Computed values

Zn4S3Te [Pmm2] by BEEF-vdW (remark: doubtful: it relaxed to a cell whose proportions differ from the given one's by over 8%) -> unit-cell volume (8 atoms) 198.1 Å³, volume per atom 24.76 Å³